Computed values

[r2SCAN] wurtzite CuH: unit-cell volume = 31.48 Å³, number of atoms in the cell = 4, volume per atom = 7.870 Å³
[r²SCAN+SOC] WNbCSn [P-6m2]: unit-cell volume (Z = 2) = 122.7 Å³
[PET-MAD-S 1.6 (machine-learned potential)] PtBi2 [P31m]: unit-cell volume = 239.1 Å³, number of atoms in the cell = 9
[r2SCAN] Ta6Ga5 [P63/mmc]: unit-cell volume (Z = 2) = 371.8 Å³
[MACE-MPA-0 (machine-learned potential)] CaCo2Sn7 [I4/mmm]: unit-cell volume (20 atoms) = 450.1 Å³
[r²SCAN+rVV10] C14H17IO3 [P-1]: unit-cell volume = 680.4 Å³, number of atoms in the cell = 70, volume per atom = 9.720 Å³
[PBE] MoCoP [Pnma]: unit-cell volume (Z = 4) = 145.7 Å³, volume per atom = 12.14 Å³
[PET-OMAD-S (machine-learned potential)] PtPd2In [P4/mmm]: unit-cell volume = 62.83 Å³, number of formula units Z = 1
[r2SCAN] K3SiF7 [P4/mbm]: unit-cell volume = 321.0 Å³, number of atoms in the cell = 22
[PBEsol] ScZrRhZn [F-43m]: unit-cell volume (16 atoms) = 277.6 Å³
[r²SCAN+U+rVV10] Hg2CrF8 [C2/m]: unit-cell volume = 305.1 Å³, number of atoms in the cell = 22
[r²SCAN+rVV10] Sr2La2SiTe2Se [R-3m]: unit-cell volume (hexagonal axes, 24 atoms) = 793.0 Å³